Simulation summary

Compound, Space group, Case, Method, Remark, Result
monoclinic HfO₂, P2₁/c, V_{O}–Ba_{Hf}, HSE06, the host may rearrange around Ba_Hf–v_O(+2); a lower state of Ba_Hf–v_O(+2) may be missing, metastable transition level above valence band (+2/+1) 1.20 eV; metastable transition level below conduction band (+2/+1) 4.48 eV
ZnCN2, R-3m, at 300 K, r2SCAN, -, lattice thermal conductivity within one 100 nm grain (a) 3.2 W/(m K); lattice thermal conductivity within one 100 nm grain (b) 3.2 W/(m K); lattice thermal conductivity within one 100 nm grain (c) 5.2 W/(m K)
MgZr₃Ir₂NiAlGa, Pm, -, HSE06, doubtful: it includes the strain energy of another functional's geometry, energy of mixing from MgZr3Ir2NiAl2 and MgZr3Ir2NiGa2 in the Amm2 structure -3.765 meV/atom
Mg₂Ir₅GeB₂, P4/mbm, -, r2SCAN, -, "resistivity times mean free path 27.4 10⁻¹⁶ Ω m²; resistivity times mean free path, along the best axis 16.9 10⁻¹⁶ Ω m²; resistivity times mean free path, along the worst axis 39.7 10⁻¹⁶ Ω m²; spin polarisation of the current, negative for the minority spin 0.00 %"
AlIn₃N₂PAs, P1, -, r2SCAN, -, calculated smallest direct gap 0.558 eV
YCuSc₄S₈, R3m, -, r2SCAN, -, bulk over shear modulus 2.71; longitudinal sound speed 5.91 km/s; transverse sound speed 2.94 km/s; mean sound speed 3.30 km/s; Debye temperature 351 K; minimum lattice thermal conductivity 0.84 W/(m K)
Sr7PdGa16Te16Se16, P2, (10-1) surface, r2SCAN, -, surface energy 0.2 J/m2
CsRbGa₂Br₈, R3̄, -, HSE06, -, calculated band gap 4.9 eV